optPBE-vdW run on V2Fe3Al (space group P4/mmm) finished: unit cell volume (Z = 1) = 70.84 Å³
PBEsol run on trigonal Ba₃HfTiSnO₉ (space group P3m1, trigonal) finished: cell volume V (Z = 1) = 203.6 Å³
r2SCAN+rVV10 run on orthorhombic Al₂SnS₄ (space group Pccn, orthorhombic) finished: unit-cell volume = 648.2 Å³, number of atoms in the cell = 28
r2SCAN run on Ba8IrAu2Zn (space group P2/m) finished: unit cell volume = 576.5 Å³, number of atoms in the cell = 12